orthorhombic ZnTa<sub>2</sub>O<sub>6</sub>, O interstitial | r2SCAN with HSE06 band edges (remark: further charges may be stable) | zero phonon line (hole capture at charge -2): 2.50 eV
Rb<sub>3</sub>Mn<sub>2</sub>Br<sub>2</sub>Cl<sub>5</sub> [I4/mmm], at 300 kelvin | r2SCAN+U+rVV10 | cubic forces at classical thermal displacements percent of harmonic: 25 | four phonon percent of heat carrying phonons scattering: 18 | tunnelling percent of conductivity: 25
WCl<sub>5</sub> (tungsten chloride) [C2/m] | r2SCAN+U+rVV10 | electron effective mass: 6.70 m_e
BiTh<sub>2</sub>N<sub>2</sub> (bismuth thorium nitride) [I4/mmm] | DFT (r2SCAN) | electrons per atom (filled shells, Bi 6s): 1.8 | band centre from the Fermi level (filled shells, Bi 6s): -10.27 eV | electrons per atom (filled shells, Bi 6p): 3.6 | band centre from the Fermi level (filled shells, Bi 6p): -1.55 eV | electrons per atom (filled shells, Th 6d): 1.9 | band centre from the Fermi level (filled shells, Th 6d): -3.17 eV
RhPS4 [P-1] | r2SCAN+rVV10 | hole mass (along a): 0.64 m_e | hole mass (at 6° from the normal to the ac plane): 4.2 m_e | hole mass (at 11° from the normal to the ab plane): 14 m_e
C<sub>6</sub>H<sub>4</sub>CsNO<sub>3</sub> [P2<sub>1</sub>/c], N vacancy, host decomposition products as atomic reservoirs | r2SCAN+rVV10 with HSE06 band edges | formation energy with Fermi level in mid gap: 2.07 eV
platinum atom replacing gold at the interface between Au(001) and the GaAs(001) substrate, sheet concentration of 1.56×10¹⁴ atoms/cm² | DFT (r2SCAN) (remark: an idealized interface; this method failed its lab check on Si and Ge) | energy relative to the main interface site (in place of Au, in the first atomic layer of Au): 0.00 eV | energy relative to the main interface site (in place of Au, in the second atomic layer of Au): 0.39 eV | energy relative to the main interface site (in place of Au, in the interior of Au): 0.34 eV
CaTi2O4 [Cmcm], Ba substituting for Ca, 1 in 6 | DFT (r2SCAN) (remark: doubtful) | substitution energy: 2.04 eV
NdZnAsO [P4/nmm] | DFT (r2SCAN) | electron mass (in the ab plane): 0.19 m_e | electron mass (along c): 1.1 m_e
cubic Cu<sub>3</sub>N, structure from r2SCAN relaxation | DD-RSH-CAM with spin-orbit coupling | computed least direct gap: 2.07 eV [measured: Cu3N (Pm-3m): smallest direct gap = 1.79 eV (direct Tauc gap, N-rich film sputtered in pure N2 at 3.5 Pa, surface oxidised, transmission)]
Ba-Ag-Au compound Ba<sub>3</sub>Ag<sub>4</sub>Au<sub>4</sub> [Immm] | DFT (r2SCAN) | colour CIELAB (L*): 77 | colour CIELAB (a*): 0.00 | colour CIELAB (b*): 10 | colour CIELAB (C*): 10
Rb<sub>3</sub>KIn<sub>4</sub>As<sub>4</sub>H<sub>4</sub> [R3m] | DFT (r2SCAN) | formation energy: -0.45 eV/atom
Pd3Au5 [Cmmm] | DFT (r2SCAN) | electrons per atom (filled shells, Pd 4d): 9.5 | band centre from the Fermi level (filled shells, Pd 4d): -1.99 eV | electrons per atom (filled shells, Au 5d): 9.7 | band centre from the Fermi level (filled shells, Au 5d): -4.03 eV
monoclinic Ga<sub>2</sub>O<sub>3</sub>, defect pair of Ge at the Ga position and Cl at the O position | DFT (r2SCAN) | transition level above valence band (+2/0): 2.91 eV
Cs<sub>2</sub>Se<sub>3</sub> (cesium selenide) [Cmc2<sub>1</sub>] | HSE06 + spin-orbit coupling | undoped conductivity over relaxation time (900 K): 0.00061 ×10¹⁸ per Ω m s
Y-Mg-Pt compound YMg<sub>2</sub>Pt<sub>2</sub> [Cmc2<sub>1</sub>] | DFT (r2SCAN) | interband ε2 (0.5 eV): 87 | interband ε2 (0.75 eV): 61 | interband ε2 (1 eV): 50 | interband ε2 (1.25 eV): 31 | interband ε2 (1.5 eV): 22 | interband ε2 (2 eV): 14
Rb<sub>2</sub>NaCoF<sub>6</sub> (rubidium sodium cobalt fluoride) [Immm], (011) surface, a half-occupied layer of Na termination above Rb, from the bulk band edges | r2SCAN+U | surface electron affinity: 3.45 eV
Cu<sub>3</sub>Al<sub>2</sub>GaSe<sub>6</sub> (copper aluminum gallium selenide) [C2] | r2SCAN+D3(BJ) (remark: doubtful: the cells may differ in a second way, such as a distortion that only some of them made, so their differences needn't come from the stated change) | computed band gap: 1.09 eV
CaMgBe<sub>2</sub>H<sub>8</sub> (calcium magnesium beryllium hydride) [P-3] | DFT (r2SCAN) | field gradient Vzz (Ca): 0.069 ×10²¹ V/m² | field gradient's asymmetry (Ca): 0.00 | quadrupole coupling size (Ca): 0.068 MHz | highest NQR line (Ca): 0.015 MHz | field gradient Vzz (Mg): -1.09 ×10²¹ V/m² | field gradient's asymmetry (Mg): 0.00
BaLu<sub>2</sub>O<sub>4</sub> (barium lutetium oxide) [Pnma], O vacancy, 4c site (0.07, 0.25, 0.57) | hybrid DFT (HSE06) (remark: further charges may be stable) | transition level above valence band (+2/+1): 2.95 eV | transition level below conduction band (+2/+1): 1.77 eV | transition level above valence band (+1/0): 4.01 eV | transition level below conduction band (+1/0): 0.71 eV
K3SrCaY3Mn4O16 [Cm] | DFT (r2SCAN) | density: 4.71 g/cm³ | energy above competing phases: 37 meV/atom | cohesive energy: 5.44 eV/atom
Y-Zr-Ir compound YZr<sub>3</sub>Ir<sub>2</sub> [Pmc2<sub>1</sub>], (011) surface, a half-occupied layer of YZrIr termination above ZrIr and, on the other side, a half-occupied layer of YZrIr termination above Zr | DFT (r2SCAN) | mean surface energy: 1.81 J/m² | mean tensile surface stress averaged over directions: 2.0 N/m
NaNbO<sub>2</sub> (sodium niobium oxide) [P-6m2] | DFT (r2SCAN) | density: 5.61 g/cm³ | cohesive energy: 5.75 eV/atom
La<sub>2</sub>ZnSi (lanthanum zinc silicide) [Imm2] | DFT (r2SCAN) | absorption of a small sphere in water (400 to 700 nm): 15 μm²/μm³ | absorption of a small sphere in water (700 to 1350 nm): 4.1 μm²/μm³